Simulation summary

β-Si3N4, C substitutional on Si neighboring a Hf substitutional on Si (C(Si)–Hf(Si)) by DFT-HSE06 (remark: some electrons of C_Si–Hf_Si(-4) may be the host's own; C_Si–Hf_Si(-4) may not be converged; shallow levels aren't counted) -> lowest stable charge -4 e